With GAM, we obtain for the (11-20) surface of Y3N2 (space group R-3m) (3.5 Å film) a density of states N(E) averaged over approximately EF ± 0.2 eV of 0.953 states/eV per atom.

With HSE, we obtain for Hf2SnO (space group Fdd2) (external pressure of 2 GPa) a density of states N(E) averaged over approximately EF ± 0.2 eV of 0.178 states/eV per atom.

With PBEsol+D3, we obtain for CsNa2As (space group R3m) a density of states N(E) averaged over approximately EF ± 0.2 eV of 0.231 states/eV per atom, a mean carrier speed at the Fermi energy of 1.278 10⁵ m/s and an energy per atom referenced to the Pmmn structure of 41.41 meV atom⁻¹.

Calculations on TiCoCuAl (space group Pmmm) with GGA-PBEsol yield a density of states N(E) averaged over approximately EF ± 0.2 eV of 0.781 states/eV per atom, a mean carrier speed at the Fermi energy of 3.300 10⁵ m/s, a G_VRH of 67.75 GPa, a Young's modulus E in the Hill approximation of 179.1 GPa, a Poisson's ratio (Voigt–Reuss–Hill average) of 0.321 and a longitudinal sound speed in the polycrystalline material of 6.309 km/s.

With rVV10, we obtain for TiMoS2Se2 (space group P3m1) (+3% uniaxial strain along [11-20], other dimensions held) a density of states N(E) averaged over approximately EF ± 0.2 eV of 0.353 states/eV per atom, a strain energy per atom of 7.662 meV atom⁻¹ and a stress along the uniaxial loading direction (positive for tension) of 4.099 GPa.

With r2SCAN+SOC, we obtain for the (010) surface of Pt2B (space group Pnnm) (11.2 Å film) (remark: doubtful) a density of states N(E) averaged over approximately EF ± 0.2 eV of 0.440 states/eV per atom.

Calculations on Cu2HgPbS4 (space group I-42m) (-1% (001) biaxial strain) with GGA-PBEsol yield a density of states N(E) averaged over approximately EF ± 0.2 eV of 0.301 states/eV per atom, a strain energy per atom of 0.819 meV atom⁻¹ and a mean biaxial stress (tension positive) of -0.602 GPa.

Calculations on the (10-10) surface plane of Y3CoAl3Sn2 (space group P-62m) (12.4 Å slab) with r2SCAN+rVV10 yield a density of states N(E) averaged over approximately EF ± 0.2 eV of 0.540 states/eV per atom.

With MGGAC, we obtain for FeCo4Sn5 (space group P4/mmm) a density of states N(E) averaged over approximately EF ± 0.2 eV of 0.291 states/eV per atom, a DOS spin polarization near EF of -7.04 % and a maximum local spin moment of 1.339 μB.

With HSEsol, we obtain for LuZr3N4 (space group Pm-3m) a density of states N(E) averaged over approximately EF ± 0.2 eV of 0.217 states/eV per atom.

With optB88-vdW, we obtain for Ni7Hg (space group Fm-3m) a density of states N(E) averaged over approximately EF ± 0.2 eV of 1.485 states/eV per atom, a DOS spin polarization near EF of -71.63 % and a maximum local spin moment of 0.532 μB.

Calculations on NbRuRhAl (space group P4mm) with GGA-PBEsol yield a density of states N(E) averaged over approximately EF ± 0.2 eV of 0.638 states/eV per atom, a mean carrier speed at the Fermi energy of 4.138 10⁵ m/s, a G_VRH of 92.89 GPa, a Young's modulus E in the Hill approximation of 245.4 GPa, a c11 of 336.6 GPa and a c12 of 151.9 GPa.

With HSE, we obtain for Pb2C (space group Fm-3m) a density of states N(E) averaged over approximately EF ± 0.2 eV of 0.112 states/eV per atom.

Calculations on WRu5N3 (space group P3m1) with vdW-DF2 yield a density of states N(E) averaged over approximately EF ± 0.2 eV of 1.110 states/eV per atom.

Calculations on the (100) surface of AuCu2Zn (space group I-4m2) (7.5 Å film) with HSEsol yield a density of states N(E) averaged over approximately EF ± 0.2 eV of 0.244 states/eV per atom.

With GGA-PBEsol, we obtain for Ga2Al2PBi3 (space group R3m) a density of states N(E) averaged over approximately EF ± 0.2 eV of 0.095 states/eV per atom.

With LAK, we obtain for WIrNi4 (space group F-43m) (-1.5% biaxial strain parallel to (001), zero out-of-plane strain) a density of states N(E) averaged over approximately EF ± 0.2 eV of 0.985 states/eV per atom.

Calculations on LaYNi4Ga2 (space group P-6m2) (+1.2% (0001) biaxial strain) with GGA-PBEsol yield a density of states N(E) averaged over approximately EF ± 0.2 eV of 0.613 states/eV per atom, a strain energy per atom of 3.061 meV atom⁻¹ and a mean biaxial stress (tension positive) of 2.592 GPa.

Calculations on the (10-10) surface plane of Hf3RhCo2Al3 (space group P-62m) (17.8 Å slab) with LDA yield a density of states N(E) averaged over approximately EF ± 0.2 eV of 0.725 states/eV per atom.

Calculations on the (10-10) surface plane of Y3PtAu2In3 (space group P-62m) (6.6 Å slab) with vdW-DF3-opt1 (remark: doubtful) yield a density of states N(E) averaged over approximately EF ± 0.2 eV of 1.119 states/eV per atom.

Calculations on YNi4Al (space group Cmmm) with r²SCAN yield a density of states N(E) averaged over approximately EF ± 0.2 eV of 0.537 states/eV per atom.

With r²SCAN, we obtain for Zr4GaC2P (space group P-6m2) a density of states N(E) averaged over approximately EF ± 0.2 eV of 0.355 states/eV per atom.

With r²SCAN, we obtain for SnGe2Pb2 (space group Imm2) a density of states N(E) averaged over approximately EF ± 0.2 eV of 0.168 states/eV per atom.

Calculations on HfCoGa2 (space group Cmcm) (+2% biaxial strain parallel to (100), zero out-of-plane strain) with r²SCAN yield a density of states N(E) averaged over approximately EF ± 0.2 eV of 0.415 states/eV per atom and a mean biaxial stress (tension positive) of 6.138 GPa.